- lead cadmium uranium oxide (PbCdUO₆) (Cmmm, no. 65): DFT-r2SCAN shear modulus 44 GPa, Young's modulus 119 GPa
- Y₅Ni₂In intermetallic (I4/mcm, no. 140): DFT-r2SCAN energy above hull 31 meV/atom, cohesive energy 4.40 eV/atom, density 5.65 g/cm³
- ScCu₃Al₂ intermetallic (P6₃/mmc, no. 194): DFT-r2SCAN (remark: metallic, and in good metals electrons carry most of the heat) bulk over shear modulus 1.72, longitudinal sound speed 6.15 km/s, transverse sound speed 3.52 km/s, mean sound speed 3.91 km/s, Debye temperature 477 K, minimum lattice thermal conductivity 1.2 W/(m K)
- In₂SeS (P3m1, no. 156): r2SCAN + spin-orbit coupling (remark: The undoped crystal's own electrons and holes change the coefficient by 10 μV/K or more up to 10¹⁸ per cm³ at 900 K, and the second set's often at heavier doping and lower temperature too. Those values hang on the gap, and on giving electrons and holes the same relaxation time. r2SCAN usually makes a gap too narrow. HSE06 gives these bands a gap of 1.04 eV) undoped Seebeck coefficient with scattering by density of states (600 K) -653 μV/K, undoped Seebeck coefficient with scattering by density of states (900 K) -437 μV/K
- TlFe(CO₃)₂ (R3̄, no. 148): r2SCAN+U largest spin moment within a sphere 4.05 μB
- Ca₂Pt₄Ge₃As (P4̄m2, no. 115): DFT-r2SCAN states at Fermi level with spin-orbit coupling 0.43 per eV per atom
- cesium rubidium gallium oxide (Cs₂RbGaO₃) (C2/m, no. 12): DFT-HSE06 calculated band gap 4.16 eV
- thallium copper cobalt chloride (TlCuCoCl₆) (P1, no. 1): r2SCAN+U+rVV10 volume 23.6 Å³/atom
- rhombohedral NaN₃ (101̄0) surface, 7.4 Å film: HSE12s surface ionization energy 4.87 eV
- barium lead sulfide (BaPb₂S₃) (Immm, no. 71): DFT-HSE06 calculated least direct gap 2.24 eV, calculated band gap with spin-orbit coupling 1.48 eV, calculated least direct gap with spin-orbit coupling 1.48 eV
- GaAlN2 (P3m1), at 300 K: DFT-r2SCAN cubic forces at classical thermal displacements percent of harmonic 13, four phonon percent of heat carrying phonons scattering 3, tunnelling percent of conductivity 0.00
- Al4GeS7 (Pmn21): DFT-r2SCAN bulk over shear modulus 1.84, longitudinal sound speed 4.37 km/s, transverse sound speed 2.45 km/s, mean sound speed 2.73 km/s, Debye temperature 282 K, minimum lattice thermal conductivity 0.62 W/(m K)
- cerium rhodium silicide (Ce₃Rh₃Si₂) (Pnma, no. 62): DFT-r2SCAN magnetisation 0.20 T, spin polarisation at Fermi level 48 %
- CoP₃ skutterudite (110) surface, top layer half a layer of P, then 2 P: DFT-r2SCAN work function 5.08 eV
- Cs2Sc2HfTe6 (C2/m): r2SCAN+rVV10 formation energy -1.36 eV/atom
- titanium vanadium telluride (Ti₃VTe₈) (R3̄m, no. 166): r2SCAN + spin-orbit coupling orbital moments (spins along c, V) -0.046 μB
- double perovskite La₂CoIrO₆: r2SCAN+U mean electron effective mass 2.40 m_e
- scandium silver vanadium telluride (Sc₃Ag₃VTe₈) (R3̄m, no. 166): HISS density of states within about 0.4 eV of the Fermi level 0.343 states/eV per atom, spin polarisation near the Fermi level 17.46 %, largest spin moment on one atom 2.752 μB
- thallium manganese plutonium chloride (TlMnPuCl₆) (P3̄1c, no. 163): r2SCAN+U mean Bader basin volume (Tl) 34.3 Å³, mean Bader basin volume (Mn) 11.5 Å³, mean Bader basin volume (Pu) 20.7 Å³, mean Bader basin volume (Cl) 34.1 Å³
- molybdenum sulfide (Mo₂S₃) (P2₁/m, no. 11): DFT-HSE06 sizes of the largest moments within atomic spheres (Mo) 0.13 μB
- Ag9Zn2In (P4/mmm): DFT-r2SCAN volume 17.1 Å³/atom
- AlCrS3 (Pnma), at 300 K: DFT-r2SCAN lattice thermal conductivity 23 W/(m K), isotopically pure lattice thermal conductivity 23 W/(m K), lattice thermal conductivity in 100 nm grains 11 W/(m K), lattice thermal diffusivity 14 mm²/s, isochoric heat capacity 1.71 MJ/(m³ K), heat capacity weighted anharmonic linewidth percent of frequency 0.45
- olivine Mg₂GeO₄, at 600 K: DFT-r2SCAN cubic forces at classical thermal displacements percent of harmonic 21, four phonon percent of heat carrying phonons scattering 11, tunnelling percent of conductivity 17
- Sc₂Pd intermetallic (P6̄2m, no. 189): DFT-r2SCAN volume 20.7 Å³/atom
- NiTeS2 (R-3m): DFT-r2SCAN absorption of a small sphere in water (400 to 700 nm) 24 μm²/μm³, absorption of a small sphere in water (700 to 1350 nm) 5.9 μm²/μm³
- Ag₂Ga₂Te₃Se (C2, no. 5): r2SCAN+rVV10 shifted to the HSE06 gap refractive index at long wavelengths 2.96, electronic permittivity 8.77, refractive index at 589 nm 3.49, birefringence at long wavelengths 0.015, birefringence at 589 nm 0.091, onset of direct absorption at 1 per μm 1.42 eV
- silver chromium titanium selenide (Ag₃Cr₂TiSe₆) (C2/m, no. 12): DFT-r2SCAN volume 22.9 Å³/atom
- cadmium manganese plutonium oxide (Cd₂MnPuO₆) (R3̄, no. 148): r2SCAN+U energy above hull 116 meV/atom, density 8.20 g/cm³, formation energy with spin-orbit coupling -2.126 eV/atom
- Sr₂Mg₃CdIn₂Sn₂ (C2, no. 5): DFT-r2SCAN density of states within about 0.4 eV of the Fermi level 0.245 states/eV per atom, shear modulus (Hill average) 29.39 GPa, Young's modulus (Hill average) 71.70 GPa, highest zone-centre vibration of the computed cell 249.5 cm⁻¹, energy of mixing from SrMg2InSn and SrCd2InSn in the I4mm structure -5.880 meV/atom, Poisson's ratio (Hill average) 0.220
- ZrTa2W (P4/mmm): DFT-r2SCAN electrons per atom (filled shells, Zr 4d) 3.2, band centre from the Fermi level (filled shells, Zr 4d) -1.48 eV, electrons per atom (filled shells, Ta 5d) 4.0, band centre from the Fermi level (filled shells, Ta 5d) -1.93 eV, electrons per atom (filled shells, W 5d) 5.0, band centre from the Fermi level (filled shells, W 5d) -2.19 eV
- sodium ruthenium oxide (Na₂Ru₂O₇) (C2/m, no. 12): DFT-r2SCAN mean field temperature 607 K, Curie Weiss temperature -547 K, magnon bandwidth 160 meV, fastest magnon speed 74 km/s
- KAl₂O₂(PO₄) (C2/c, no. 15): r2SCAN shifted to the HSE06 gap refractive index at 589 nm (at 6° from a) 1.57, refractive index at 589 nm (along b) 1.58, refractive index at 589 nm (nearly perpendicular to the ab plane) 1.59